Calculated properties

PtAuGe3 (C2/m, #12) was studied in DFT-r2SCAN, where its N(E_F) with SOC equals 0.36 per eV per atom.

Within DFT-r2SCAN, Ca6Pt2O (P2_1/c, #14) is found to have a N(E_F) with SOC of 0.34 per eV per atom and an atomisation energy per atom including spin-orbit effects of 4.05 eV/atom.

Ni9InSb2 (P4/mmm, #123) was studied in DFT-r2SCAN, where its N(E_F) with SOC equals 0.36 per eV per atom.

CoRhPt (I4mm, #107) was studied in DFT-r2SCAN, where its N(E_F) with SOC equals 0.68 per eV per atom and its atomisation energy per atom including spin-orbit effects equals 5.08 eV/atom.